crystal; symmetry; theory; result
VCrB4; Immm, #71; PBEsol; unit-cell volume (12 atoms) 89.98 Å³
LiInSe2; P-4m2; SevenNet-l3i5 (machine-learned potential); "unit-cell volume 108.3 Å³; number of atoms in the cell 4; volume per atom 27.09 Å³"